According to r²SCAN+U, MnFe2Sb2(PO4)5(SO4) [P1, #1] (remark: the magnetic order is undecided) has a total magnetic moment of 4.00 μB/formula unit.
According to r2SCAN, Fe2CoGe [F-43m, #216] has a magnetic moment of 5.9 μB/formula unit.
At the r²SCAN+D4 level, hafnium pentatelluride [Cmcm, #63] shows a total spin moment per formula unit of 0.00 μB.
According to r²SCAN+rVV10, niobium nitride [Fm-3m, #225] has a net moment of 0.00 μB per formula unit.
According to r2SCAN, Co3Si2 [R-3m, #166] (remark: another spin order may be lower) has a magnetic moment per formula unit of 1.55 μB.
According to LDA, KCo2Se2 [I4/mmm] (remark: other calculations of this phase find no net moment) has a total spin moment of 1.42 μB per formula unit.
According to r2SCAN, Ag2InAlTe4 [I-4, #82] has a magnetic moment per formula unit of 0.00 μB.
At the r²SCAN+rVV10 level, monoclinic potassium hexachlorotellurate shows a magnetic moment of 0.00 μB/formula unit.
According to r2SCAN, Fe4HgSb12 [Im-3, #204] has a magnetic moment of 0.00 μB/formula unit.
According to r2SCAN, BaAcAl6 [Amm2] has a total spin moment of 0.00 μB per formula unit.
According to r2SCAN, FeRhAs4 [P2/m] has a total spin moment of 0.00 μB per formula unit.
According to revTPSS, CaZn2 [Imma, #74] has a total magnetic moment of 0.00 μB/formula unit.